Calculated properties

When Zn$_2$AuCaSi (#107) (under uniaxial strain of -3.6% in the [100] direction) is calculated with hybrid DFT (HSE06), the frequency of the lowest Γ-point optical mode (negative values denote imaginary frequencies) is 93.07 cm-1. When CuMg6ZnO8 (P4/mmm) is calculated with DFT (r2SCAN), the total magnetic moment per atom is 0.00 μ_B/atom. We ran DFT (r2SCAN) on NbO$_5$As (#33) and found that its inverse volume compressibility is 53.8 GPa. We ran DD-r2SCANH on cubic BN (+1.5% shear, axes [110] and [001]) and found that its calculated VBM–CBM gap is 6.67 eV. When unstrained BN (zinc blende, F-43m) is measured, the band gap is 6.1 eV (indirect). When InSi (#63) is calculated with DFT (PBEsol) (remark: doubtful), the average Fermi velocity is 10.43 10⁵ m/s. When NaLi5Sn4 (R3m) is calculated with HSE06 with spin–orbit coupling, the thermopower S (undoped, a direction, 300 K) is -10 μV/K, the thermopower S (undoped, a direction, 600 K) is -21 μV/K and the thermopower S (undoped, a direction, 900 K) is -29 μV/K. We ran DFT (r2SCAN) on Ir$_3$La$_8$ (#148) and found that its optical absorption per unit volume of a small spherical particle in water between 400 and 700 nm is 19 μm²/μm³ and its optical absorption per unit volume of a small spherical particle in water between 700 and 1350 nm is 5.6 μm²/μm³. When Zr2AgB3 (P-3m1) is calculated with DFT (r2SCAN), the D$_{calc}$ is 7.04 g/cc, the E$_{hull}$ (compound itself excluded from the hull) is 44 meV per atom, the crystal binding energy relative to isolated atoms is 6.24 eV per atom and the total density of states (TDOS) at E$_F$ is 0.26 per eV per atom.